Pb2SSe (#123); PBE; unit-cell volume: 114.0 Å³; number of formula units Z: 1
Li8Be4Sn3Ge (P-43m); r2SCAN; unit-cell volume: 225.4 Å³; number of formula units Z: 1
Ba4MgSn (P4/mmm); SCAN+rVV10; unit-cell volume: 283.8 Å³; number of atoms in the cell: 6; volume per atom: 47.30 Å³
Ga2PCl (#160); rev-vdW-DF2; unit-cell volume (hexagonal axes): 305.5 Å³; number of formula units Z: 3; volume per atom: 25.46 Å³